First-principles data

Formula & Symmetry & System & Functional & Cutoff frequency for 50% of the phonon heat transport [cm^-1] & Cutoff frequency for 90% of the phonon heat transport [cm^-1] \\
\hline
wurtzite BN & - & at 300 K & r2SCAN & 362 & 678 \\
D022 NbPd3 & I4/mmm, tetragonal & at 300 K & r2SCAN & 112 & 162 \\